According to r²SCAN+rVV10, YZnInTe3 (space group Cmcm) has a cell volume (Z = 4) of 739.9 Å³ and a volume per atom of 30.83 Å³.